First-principles data

r2SCAN gives VCr$_{2}$C$_{2}$ (Cmcm, No. 63) a ρ of 6.18 g/cm³, a formation energy ΔE$_{cp}$ relative to the most competing phases of 79 meV atom⁻¹ and a DOS at the Fermi level of 0.60 per eV per atom.
r²SCAN+U predicts that Cu3NiO6 (P21/c) has a ρ of 6.07 g/cm³, a formation energy ΔE$_{cp}$ relative to the most competing phases of 108 meV atom⁻¹ and a DOS at the Fermi level of 0.09 per eV per atom.
r²SCAN+rVV10 gives YRuO$_{6}$Cl (P1, No. 1) a ρ of 3.52 g/cm³, a formation energy ΔE$_{cp}$ relative to the most competing phases of 66 meV atom⁻¹ and an E$_{coh}$ per atom of 4.81 eV atom⁻¹.
r2SCAN predicts that Cs$_{3}$P$_{7}$ (P4$_{1}$, No. 76) has a ρ of 2.89 g/cm³, a formation energy ΔE$_{cp}$ relative to the most competing phases of -45 meV atom⁻¹ and an E$_{coh}$ per atom of 3.13 eV atom⁻¹.
r2SCAN gives Sc$_{2}$InHf$_{2}$N$_{3}$ (P6$_{3}$/mmc, No. 194) a ρ of 8.83 g/cm³, an E$_{coh}$ per atom of 6.34 eV atom⁻¹ and a DOS at the Fermi level of 0.394 per eV per atom.
r2SCAN gives RbBa$_{2}$Sr$_{2}$BiCu$_{2}$O$_{8}$ (P$\bar{1}$, No. 2) a ρ of 6.10 g/cm³, a formation energy ΔE$_{cp}$ relative to the most competing phases of 42 meV atom⁻¹ and an E$_{coh}$ per atom of 4.59 eV atom⁻¹.
r²SCAN+rVV10 predicts that amorphous Ge$_{25}$Si$_{22}$Se$_{53}$ (remark: a learned potential made the glass) has a mass density of 4.009 g/cm³, a Young's modulus of 26.435 GPa, a mean coordination number (MCN) of 2.910, a mean bond length of 2.397 Å and an E$_{form}$ of -0.220 eV atom⁻¹.
r²SCAN+rVV10 predicts that amorphous 55Ta$_{2}$O$_{5}$–34.1HfO$_{2}$–10.9ZrO$_{2}$ (mol%) (remark: a learned potential made the glass) has a mass density of 7.808 g/cm³, a Young's modulus of 97.631 GPa, a ⟨CN_cation⟩ of 5.861, a mean bond length of 2.010 Å and an E$_{form}$ of -3.191 eV atom⁻¹.
r²SCAN+rVV10 gives amorphous Hf41Ti35Y24 oxide (remark: a learned potential made the glass) a mass density of 6.616 g/cm³, a Young's modulus of 126.102 GPa, a ⟨CN_cation⟩ of 6.211, a mean bond length of 2.103 Å and an E$_{form}$ of -3.628 eV atom⁻¹.
r2SCAN gives Dy$_{2}$Ni$_{2}$Sb (P4/mbm, No. 127) a ρ of 9.60 g/cm³ and a DOS at the Fermi level of 0.615 per eV per atom.
r²SCAN+rVV10 gives V$_{4}$S$_{2}$Te$_{3}$Se$_{3}$ (Pm, No. 6) a ρ of 5.629 g/cm³, a mean nearest-neighbour distance of 2.476 Å, an a of 5.885 Å, a b-axis lattice constant of 3.397 Å, a length of lattice vector c of 13.10 Å and an angle between the a and c axes of the conventional cell of 90.70 deg.
r²SCAN+rVV10 gives amorphous 64.8HfO$_{2}$–11.7La$_{2}$O$_{3}$–23.5SiO$_{2}$ (mol%) (remark: a learned potential made the glass) a mass density of 7.42 g/cm³.
r2SCAN gives ordered Sr$_{2}$In$_{0.5}$Ga$_{0.5}$ (P$\bar{1}$, No. 2) a ρ of 3.68 g/cm³.
r²SCAN+rVV10 gives Na(HNO$_{3}$)$_{3}$(NO$_{3}$) (R3, No. 146) a ρ of 1.95 g/cm³, a formation energy ΔE$_{cp}$ relative to the most competing phases of 24 meV atom⁻¹ and an E$_{coh}$ per atom of 3.69 eV atom⁻¹.
r2SCAN predicts that MoRh$_{7}$ (P$\bar{6}$m2, No. 187) has a ρ of 12.20 g/cm³, an E$_{coh}$ per atom of 5.57 eV atom⁻¹ and a DOS at the Fermi level of 1.26 per eV per atom.
r2SCAN predicts that Bi$_{3}$RuTi$_{2}$O$_{9}$ (C2/m, No. 12) has a ρ of 8.379 g/cm³, a mean nearest-neighbour distance of 2.017 Å, an a of 5.981 Å, a b-axis lattice constant of 5.464 Å, a length of lattice vector c of 11.74 Å and an angle between the a and c axes of the conventional cell of 92.08 deg.
r²SCAN+rVV10 predicts that amorphous Sb$_{18}$Si$_{7}$Te$_{70}$Se$_{5}$ (remark: a learned potential made the glass) has a mass density of 5.50 g/cm³.
r2SCAN predicts that ScCuP2 (Fmm2) has a ρ of 4.67 g/cm³.
r2SCAN predicts that NaSnBi (P6$_{3}$mc, No. 186) has a ρ of 5.827 g/cm³, a mean nearest-neighbour distance of 3.099 Å, an a of 4.447 Å and a mean distance d$_{avg}$ of the 3 nearest atoms from the Bi site of 2.983 Å.
r2SCAN predicts that YbNb$_{8}$C$_{6}$As$_{4}$ (P2/m, No. 10) has a ρ of 7.57 g/cm³, a formation energy ΔE$_{cp}$ relative to the most competing phases of 128 meV atom⁻¹, an E$_{coh}$ per atom of 6.45 eV atom⁻¹ and a DOS at the Fermi level of 0.44 per eV per atom.
PBEsol predicts that ScGaSe2Te (Imm2) has a ρ of 5.247 g/cm³, a mean nearest-neighbour distance of 2.647 Å, an average distance from Sc to its 6 nearest neighbors of 2.737 Å and an average distance from Ga to its 6 nearest neighbors of 2.687 Å.
r²SCAN+U predicts that MnSn(BO$_{3}$)$_{2}$ (R$\bar{3}$, No. 148) has a ρ of 4.77 g/cm³ and a formation energy ΔE$_{cp}$ relative to the most competing phases of -22 meV atom⁻¹. In the lab, MnSn(BO3)2 (R-3) shows a density of 4.78 g/cm³ (tusionite, dolomite type, calculated from cell, X-ray).
r2SCAN predicts that AgGeNO (Pmmn, No. 59) has a ρ of 7.471 g/cm³, a mean nearest-neighbour distance of 2.030 Å, an a of 2.904 Å, a b-axis lattice constant of 3.860 Å, a length of lattice vector c of 8.349 Å and a mean distance d$_{avg}$ of the 6 nearest atoms from the Ag site of 2.698 Å.
r2SCAN predicts that LaScO3 (I4/mcm) has a ρ of 5.84 g/cm³. When LaScO3 (perovskite, Pnma) is measured, the density is 5.786 g/cm³ (from unit-cell volume).